DFT results

We ran r²SCAN+D3(BJ)-ATM+SOC on Ag2Te3 (R-3m) and found that its DOS within ~0.2 eV of EF is 0.560 states/eV per atom. When cubic Laves phase HfNi₂ is calculated with HSE12s, the DOS within ~0.2 eV of EF is 0.369 states/eV per atom. When rhombohedral copper indium ditelluride (R3m) is calculated with TM, the DOS within ~0.2 eV of EF is 0.109 states/eV per atom. When orthorhombic AlCu (Cmcm) (with the lattice vectors of SnCu) is calculated with HSE12+SOC, the DOS within ~0.2 eV of EF is 0.355 states/eV per atom and the Fermi-surface average of vF is 11.78 10⁵ m/s. When monoclinic Ga₄AlN₃As₂ (Cm) is calculated with r2SCAN meta-GGA, the DOS within ~0.2 eV of EF is 0.030 states/eV per atom. When Ti2MoAl (P42/mmc) is calculated with DFT-LDA, the DOS within ~0.2 eV of EF is 1.370 states/eV per atom. When the (100) surface of ZrCuSi2 (P4/nmm) (5.5 Å film) is calculated with DFT (PBEsol), the DOS within ~0.2 eV of EF is 0.545 states/eV per atom. When the orthorhombic La₅Sn₂Ge(0 1 0) surface (Pbam) (6.3 Å thick) is calculated with mBEEF, the DOS within ~0.2 eV of EF is 1.155 states/eV per atom.